First-principles data

r2SCAN run on Pt14FeMn (Amm2, no. 38) finished: unit cell volume (Z = 2) = 483.5 Å³
PBEsol run on ZrOs (Pm-3m) finished: unit cell volume = 34.24 Å³, number of formula units Z = 1
r2SCAN run on Hf2VSi2 (P4/mbm) finished: unit cell volume (Z = 2) = 164.6 Å³
r²SCAN+rVV10 run on PbC2O4 (lead(II) oxalate) (C2/c, no. 15) finished: unit cell volume (Z = 4) = 361.5 Å³
optB86b-vdW run on ScSe2S (Cmcm) finished: volume of the unit cell (16 atoms) = 321.0 Å³
r²SCAN+rVV10 run on Ag2CuP (P-1, no. 2) finished: cell volume V (48 atoms) = 760.3 Å³
HSE06 run on ordered Sr0.75Ca0.25Br2 (I4/mmm, no. 139) finished: unit cell volume = 793.8 Å³, number of atoms in the cell = 24
rev-vdW-DF2 run on Ni2RuPtSi2 (P4mm, no. 99) finished: cell volume V = 74.95 Å³, number of formula units Z = 1
r²SCAN+rVV10 run on Y2Cu3As4 (P4/nmm) finished: unit cell volume (Z = 4) = 645.1 Å³
r²SCAN+U run on orthorhombic langbeinite-type K2Co2S3O12 finished: unit cell volume (Z = 4) = 983.4 Å³
HSEsol run on TiLi3CsS4 (P2_1/m, no. 11) finished: unit cell volume = 435.8 Å³, number of formula units Z = 2
rev-vdW-DF2 run on hafnium tin carbide MAX phase finished: unit cell volume (Z = 2) = 138.0 Å³
PET-OMat-S (machine-learned potential) run on W2Mo5Nb (P-4m2, no. 115) finished: volume of the unit cell (Z = 1) = 131.6 Å³
HSE06+D3 run on BaSb2F12 (barium hexafluoroantimonate) (P-1, no. 2) finished: volume of the unit cell = 218.2 Å³, number of atoms in the cell = 15, volume per atom = 14.55 Å³
r2SCAN run on GaCuBeTe3 (Cm, no. 8) finished: unit cell volume (Z = 2) = 308.2 Å³
B3LYP run on Li2Mo3S4 (R-3) finished: volume of the unit cell (hexagonal axes, 54 atoms) = 931.5 Å³